First-principles data

| Formula | Symmetry | System | Functional | Remark | Result | expt. |
|---|---|---|---|---|---|---|
| Sc₂Ir₅AlB₂ | P4/mbm, #127 | - | r²SCAN | - | D_calc 13.78 g/cm³; energy above the convex hull of competing phases -77 meV per atom; cohesive energy 6.97 eV/atom; DOS at the Fermi level 0.09 per eV per atom | - |
| La₃Pd₄Si₄ | Immm, #71 | - | r²SCAN | - | net magnetization 0.00 μB per atom | - |
| BaHfF₆ | Cmme, #67 | - | r2SCAN+rVV10 | - | D_calc 6.15 g/cm³; cohesive energy 6.00 eV/atom | - |
| Ba₃PtN | Pnma, #62 | - | r2SCAN+rVV10 | - | formation energy from the elements -0.67 eV/atom | - |
| GeSi2O6 | C2 | - | r²SCAN | - | D_calc 3.21 g/cm³; energy above the convex hull of competing phases 29 meV per atom; cohesive energy 5.95 eV/atom | - |
| A-type Y2O3 | P-3m1 | (0001) surface, 5.9 Å film | GGA-PBEsol | - | surface electron affinity (EA) 2.51 eV | Y2O3 (Ia-3): surface electron affinity 1.84 eV |
| ThBiPo | P4/nmm, #129 | - | r2SCAN+rVV10 | - | formation energy from the elements -0.90 eV/atom | - |
| PaAu₂In | Fm3̄m, #225 | - | isotropic Eliashberg theory in PBEsol | - | isotropic Eliashberg Tc 0.0 K | - |
| chlorargyrite (AgCl) | - | - | HSE06 with spin-orbit coupling | - | minimum direct gap minus fundamental gap from HSE06 with spin-orbit coupling 2.27 eV; Eg(HSE06) − Eg(HSE06+SOC) 0.04 eV | - |
| BaGa₄O₇ | C2/c, #15 | - | HSE | - | calculated Eg 4.28 eV | - |
| K₂BaCdAs₂ | Pmc2₁, #26 | - | r2SCAN with spin-orbit coupling | - | energy gap from the r2SCAN meta-GGA with spin-orbit interaction 0.45 eV | - |
| Ba₂Al₂GeSi | Pmm2, #25 | - | PBEsol with the coupling to phonons | - | linear specific heat coefficient 15.90 mJ/(mol K²) | - |
| ordered Al₁.₂₅In₀.₇₅O₃ | P1, #1 | - | SevenNet-0 (machine-learned potential) | - | G_VRH 87.10 GPa; E_VRH 224.3 GPa; highest Γ-point phonon frequency of the simulation cell 688.9 1/cm; excess enthalpy over a mechanical mixture of Pbcn In₂O₃ and Pbcn Al₂O₃ 37.63 meV per atom; ν (Hill average) 0.288; longitudinal wave speed cL in a polycrystal 7.184 km s⁻¹ | - |
| Pb₂SnSTe₂ | P3̄m1, #164 | - | DFT-LDA | doubtful: it includes the strain energy of another functional's geometry | formation energy from the elements -0.39 eV/atom | - |
| Fe (111) surface | Fm3̄m, #225 | 3.9 Å film | WC | doubtful | net magnetization 0.00 μB per atom | - |
| ErRhSn | P6̄2m, #189 | - | GGA-PBE | - | compression modulus 110 GPa | - |
| CuTa₂WS₆ | Cc, #9 | - | GGA-PBE | - | D_calc 7.14 g/cm³; energy above the convex hull of competing phases -1 meV per atom; cohesive energy 5.57 eV/atom; DOS at the Fermi level 0.31 per eV per atom | - |
| wurtzite BP | - | -1% biaxial strain in the (0001) plane | PET-OMAD-S (machine-learned potential) | - | lowest optical-branch frequency at the BZ center (negative for an imaginary mode) 188.4 1/cm; average lattice thermal conductivity at 300 K 467.9 W/(m K); in-plane (⊥ c) lattice thermal conductivity at 300 K 506.7 W/(m K); κL along the c axis at 300 K 390.5 W/(m K); average lattice thermal conductivity of the isotopically pure crystal at 300 K 514.1 W/(m K) | unstrained BP (F-43m): thermal conductivity 540 W/(m K); unstrained BP (zincblende, F-43m): thermal conductivity 4.6 W/(cm K) |
| antifluorite K2Se | Fm-3m | on the lattice of K2S | HSE06@PBE | - | calculated Eg 3.22 eV | - |
| rock-salt BaSe | Fm3̄m, #225 | -0.5% uniaxial strain along [110] | GGA-PBEsol | - | lowest optical-branch frequency at the BZ center (negative for an imaginary mode) 107.1 1/cm; average lattice thermal conductivity at 300 K 8.343 W/(m K); average lattice thermal conductivity of the isotopically pure crystal at 300 K 8.566 W/(m K) | - |
| CdCN₂ | R3̄m, #166 | - | GGA-PBEsol | without LO-TO splitting | ω_max(Γ) 2042 1/cm | - |
| CaTh₂N₂H₄ | Imm2, #44 | - | r²SCAN | - | formation energy from the elements -1.14 eV/atom | - |
| YFeSbO₆ | P312, #149 | - | r2SCAN+U | the magnetic order is undecided | maximum on-site magnetic moment 3.38 Bohr magnetons; volume magnetization μ0M 0.42 T; ferromagnetic stabilization energy relative to the lowest competing magnetic order 1 meV per magnetic atom | - |
| Rb₂TlSn₃F₉ | P31m, #157 | - | GGA-PBEsol | - | D_calc 5.33 g/cm³ | - |
| ε-Ti₂N | - | +1.2% biaxial strain in the (001) plane | GGA-PBE | - | DOS near EF (about ±0.2 eV) 0.494 states/eV per atom; total energy per atom referenced to zero strain 4.560 meV per atom; mean in-plane stress σ∥ (positive = tensile) 5.043 GPa | - |
| ZrRuCoSi₂ | I4̄m2, #119 | - | GGA-PBEsol | doubtful: the average over energy may be far from the value at the Fermi level itself, and can even change the other way | DOS near EF (about ±0.2 eV) 0.493 states/eV per atom | - |
| CeTe₃ | Cmcm, #63 | 2D form, 1 layer | PBE+D3(BJ) | - | cleavage energy Ecl 0.53 J/m^2 | - |
| LiV₂Cl₆ | P312, #149 | - | r2SCAN+U+rVV10 | - | formation energy from the elements -1.64 eV/atom | - |
| WS₂ | - | 2D form, two layers, turned 180°, S over W | DFT-LDA | - | binding energy per unit area between the two layers 0.204 J/m^2 | - |
| Gd2InSn | I4/mmm | - | r²SCAN | - | V/N 26.8 Å3/atom | - |
| Li₅Mn₄O₁₀ | C2, #5 | - | r2SCAN+U | - | V/N 8.9 Å3/atom | - |
| HfZr3O8 | C2/m | - | GGA-PBE | - | lowest optical-branch frequency at the BZ center (negative for an imaginary mode) 88.38 1/cm | - |